Calculated properties

With HSE06, we obtain for Ac2SeSTe (space group P3m1, No. 156) an excess enthalpy over a mechanical mixture of P-3m1 Ac2S2Te and P-3m1 Ac2Se2Te of 14.17 meV atom⁻¹.